Q: What does r2SCAN meta-GGA give for Nb<sub>6</sub>Ta<sub>2</sub>W (space group P-1)?
A: The ε′(633 nm) is -1.5 and the imaginary part of the relative permittivity at 633 nm is 18.

Q: What does r2SCAN meta-GGA give for Al<sub>2</sub>Ca<sub>3</sub>In<sub>4</sub> (space group C2/m)?
A: The ε′(633 nm) is -0.97 and the imaginary part of the relative permittivity at 633 nm is 24.

Q: What does r2SCAN meta-GGA give for Au<sub>2</sub>Ca<sub>5</sub>Pt<sub>2</sub> (space group Cmce)?
A: The ε′(633 nm) is -4.6 and the imaginary part of the relative permittivity at 633 nm is 12.

Task: estimate the r2SCAN meta-GGA result for AuCuPt<sub>2</sub> (space group R-3m).
Answer: ε′(633 nm) -13 and imaginary part of the relative permittivity at 633 nm 20

Q: What does r2SCAN meta-GGA give for PtScZn (space group Cmcm)?
A: The ε′(633 nm) is -3.9 and the imaginary part of the relative permittivity at 633 nm is 12.

Task: estimate the r2SCAN meta-GGA result for SrPtCu2 (space group R3m).
Answer: ε′(633 nm) -2.4 and imaginary part of the relative permittivity at 633 nm 9.2

Q: What does r2SCAN meta-GGA give for MgVPd2 (space group P4/mmm)?
A: The ε′(633 nm) is -10 and the imaginary part of the relative permittivity at 633 nm is 21.

Task: estimate the r2SCAN meta-GGA result for La<sub>2</sub>Pt<sub>9</sub>Rh (space group Cmmm).
Answer: ε′(633 nm) -7.4 and imaginary part of the relative permittivity at 633 nm 26

Task: estimate the r2SCAN meta-GGA result for Ge<sub>6</sub>LuMn<sub>6</sub> (space group P6/mmm).
Answer: ε′(633 nm) 4.9 and imaginary part of the relative permittivity at 633 nm 25

Task: estimate the r2SCAN meta-GGA result for Sr2Ag (space group C2/m).
Answer: ε′(633 nm) -7.3 and imaginary part of the relative permittivity at 633 nm 6.3

Task: estimate the r2SCAN meta-GGA result for Ir<sub>2</sub>NiSr<sub>2</sub> (space group Immm).
Answer: ε′(633 nm) -0.77 and imaginary part of the relative permittivity at 633 nm 12

Q: What does r2SCAN meta-GGA give for Al<sub>5</sub>CuZr<sub>2</sub> (space group Pbam)?
A: The ε′(633 nm) is 7.7 and the imaginary part of the relative permittivity at 633 nm is 19.

Task: estimate the r2SCAN meta-GGA result for Au4In3Sn (space group Pmm2).
Answer: ε′(633 nm) -27 and imaginary part of the relative permittivity at 633 nm 24

Q: What does r2SCAN meta-GGA give for Mg<sub>6</sub>YZn<sub>2</sub> (space group P4/mmm)?
A: The ε′(633 nm) is -21 and the imaginary part of the relative permittivity at 633 nm is 23.

Task: estimate the r2SCAN meta-GGA result for Mg<sub>3</sub>MoPd<sub>12</sub> (space group P4/mmm).
Answer: ε′(633 nm) -8.5 and imaginary part of the relative permittivity at 633 nm 21

Task: estimate the r2SCAN meta-GGA result for MoVW<sub>4</sub> (space group P-3m1).
Answer: ε′(633 nm) -0.65 and imaginary part of the relative permittivity at 633 nm 25